First-principles data

Crystal; Symmetry; Functional; Result; experiment
Pb3O4; Pbam; r2SCAN meta-GGA; "heat capacity at 50 K and constant volume 48.3 J/(mol K); heat capacity at 100 K and constant volume 84.0 J/(mol K); heat capacity at 200 K and constant volume 130.9 J/(mol K); heat capacity at 298 K and constant volume 151.2 J/(mol K); heat capacity at 600 K and constant volume 168.0 J/(mol K); heat capacity at 1000 K and constant volume 172.2 J/(mol K)"; Pb3O4 (P42/mbc): heat capacity 146.9 J/(mol K) (298 K)
tetragonal Co3CuAl4; P4/mmm; PBEsol+DMFT; electronic specific heat coefficient 8.000 mJ/(mol K²); -
CuAl3O6; C2; r2SCAN+U, quasi-harmonic to first order, at constant pressure, with the electrons' part, if any; heat capacity at constant pressure at 300 K (r2SCAN+U) 170 J/(mol K); -
tetragonal Ti5FeSb2; I4/mcm; PBEsol+DMFT at 600 K with a fixed double counting; "percentage of magnetic-ion-derived states at the poorer edge of the DMFT gap Eg, reported as 0 if Eg is zero or set by a wide band 0.00 %; electronic heat capacity coefficient by DMFT 35.44 mJ/(mol K²)"; -